{"formula": "Y4FeRuNi2", "sg": "I4/mmm", "case": "-2.25% biaxial strain in the (110) plane", "xc": "PET-OMat-S (machine-learned potential)", "lowest optical phonon frequency at Γ (imaginary shown as negative) [cm⁻¹]": 81.21}
{"formula": "C9H8N2O", "sg": "No. 4", "xc": "r2SCAN+rVV10", "energy above the convex hull [meV/atom]": 211, "cohesive energy [eV atom⁻¹]": 5.12, "mass density [g/cm3]": 1.52}
{"formula": "RbSnS3", "sg": "P-1", "xc": "r2SCAN+rVV10", "energy above the convex hull [meV/atom]": 9, "cohesive energy [eV atom⁻¹]": 3.54, "mass density [g/cm3]": 3.56, "formation energy with SOC [eV atom⁻¹]": -0.837}
{"formula": "Ta2RuPd6", "sg": "No. 12", "xc": "r2SCAN", "L*": 80, "CIELAB red-green coordinate a*": 0.00, "CIELAB b*": 0.00, "CIELAB chroma": 0.00}